NiCu₃Cl₈ (C2/m) was studied in r2SCAN+U+rVV10, where its mean Bader charge (Cu) equals 1.02 e, its mean Bader charge (Ni) equals 1.16 e and its mean Bader charge (Cl) equals -0.53 e.

Within DFT (r2SCAN), Ir₂NiScB (P4/mmm) is found to have a mean Bader charge (Sc) of 1.71 e, a mean Bader charge (Ni) of 0.01 e, a mean Bader charge (Ir) of -0.83 e and a mean Bader charge (B) of -0.07 e.

NiSi (C2/m) was studied in DFT (r2SCAN), where its mean Bader charge (Ni) equals -0.47 e and its mean Bader charge (Si) equals 0.47 e.

Within DFT (r2SCAN), AlTaPt₂ (P4/mmm) is found to have a mean Bader charge (Pt) of -1.70 e, a mean Bader charge (Ta) of 1.21 e and a mean Bader charge (Al) of 2.18 e.

Within r2SCAN+rVV10, C₂₀H₁₃N₃OS (P-1) is found to have a mean Bader charge (C) of 0.14 e, a mean Bader charge (O) of -1.16 e, a mean Bader charge (N) of -1.32 e and a mean Bader charge (S) of 1.49 e.

In₂Ti₆C (Fm-3m) was studied in DFT (r2SCAN), where its mean Bader charge (Ti) equals 0.92 e, its mean Bader charge (In) equals -1.61 e and its mean Bader charge (C) equals -2.29 e.

IrPt2Ag (R-3m) was studied in DFT (r2SCAN), where its mean Bader charge (Ir) equals 0.11 e, its mean Bader charge (Pt) equals -0.15 e and its mean Bader charge (Ag) equals 0.18 e.

Within r2SCAN+rVV10, UOBr (R-3m) is found to have a mean Bader charge (U) of 2.07 e, a mean Bader charge (O) of -1.39 e and a mean Bader charge (Br) of -0.68 e.

Within DFT (r2SCAN), MoNb₆Ti₂ (P-1) is found to have a mean Bader charge (Ti) of 0.78 e, a mean Bader charge (Nb) of -0.17 e and a mean Bader charge (Mo) of -0.55 e.

KHf(CO3)(PO4) (P21) was studied in DFT (r2SCAN), where its mean Bader charge (K) equals 0.91 e, its mean Bader charge (Hf) equals 2.81 e, its mean Bader charge (C) equals 2.31 e, its mean Bader charge (P) equals 3.92 e and its mean Bader charge (O) equals -1.42 e.

Zn₃Rh₄Hf (R-3m) was studied in DFT (r2SCAN), where its mean Bader charge (Hf) equals 1.75 e, its mean Bader charge (Rh) equals -0.73 e and its mean Bader charge (Zn) equals 0.39 e.

UEr₂Cs₂S₆ (C2/m) was studied in r2SCAN+rVV10, where its mean Bader charge (Cs) equals 0.82 e, its mean Bader charge (Er) equals 1.97 e, its mean Bader charge (U) equals 2.14 e and its mean Bader charge (S) equals -1.28 e.

Within r2SCAN+rVV10, RbDy2Ag3Te5 (Cmcm) is found to have a mean Bader charge (Rb) of 0.80 e, a mean Bader charge (Ag) of 0.10 e, a mean Bader charge (Dy) of 1.78 e and a mean Bader charge (Te) of -0.93 e.

KUS2 (R-3m) was studied in r2SCAN+rVV10, where its mean Bader charge (K) equals 0.80 e, its mean Bader charge (U) equals 1.90 e and its mean Bader charge (S) equals -1.35 e.

Ba2MgBiSb (Cmc21) was studied in r2SCAN+rVV10, where its mean Bader charge (Ba) equals 1.28 e, its mean Bader charge (Mg) equals 1.46 e, its mean Bader charge (Bi) equals -2.01 e and its mean Bader charge (Sb) equals -2.01 e.

Within r2SCAN+U+rVV10, CoRbBr₂F (P2₁/m) is found to have a mean Bader charge (Rb) of 0.88 e, a mean Bader charge (Co) of 1.24 e, a mean Bader charge (Br) of -0.65 e and a mean Bader charge (F) of -0.81 e.

Within DFT (r2SCAN), Cs2(UO2)2(SO4)3 (P-421m) is found to have a mean Bader charge (Cs) of 0.94 e, a mean Bader charge (U) of 3.14 e, a mean Bader charge (S) of 4.09 e and a mean Bader charge (O) of -1.28 e.

Within DFT (r2SCAN), Ga₄Rh₅Ta (P4/mmm) is found to have a mean Bader charge (Ta) of 1.17 e, a mean Bader charge (Rh) of -0.77 e and a mean Bader charge (Ga) of 0.66 e.

CaP₂O₆ (calcium metaphosphate) (P2₁/c) was studied in DFT (r2SCAN), where its mean Bader charge (Ca) equals 1.70 e, its mean Bader charge (P) equals 3.89 e and its mean Bader charge (O) equals -1.58 e.

Rb2AsI5 (I4mm) was studied in r2SCAN+rVV10, where its mean Bader charge (Rb) equals 0.85 e, its mean Bader charge (As) equals 0.62 e and its mean Bader charge (I) equals -0.47 e.

Within r2SCAN+rVV10, La₂GeSb (Cmcm) is found to have a mean Bader charge (La) of 1.45 e, a mean Bader charge (Ge) of -1.26 e and a mean Bader charge (Sb) of -1.64 e.

Within DFT (r2SCAN), Sr2ScRhO5 (Cmc21) is found to have a mean Bader charge (Sr) of 1.58 e, a mean Bader charge (Sc) of 2.00 e, a mean Bader charge (Rh) of 1.20 e and a mean Bader charge (O) of -1.27 e.

SnIn₃Pt₄Ba₂ (P-4m2) was studied in DFT (r2SCAN), where its mean Bader charge (Ba) equals 1.33 e, its mean Bader charge (Pt) equals -1.20 e, its mean Bader charge (In) equals 0.57 e and its mean Bader charge (Sn) equals 0.44 e.

Au₂PdBa₆ (Pnnm) was studied in DFT (r2SCAN), where its mean Bader charge (Ba) equals 0.88 e, its mean Bader charge (Pd) equals -1.77 e and its mean Bader charge (Au) equals -1.76 e.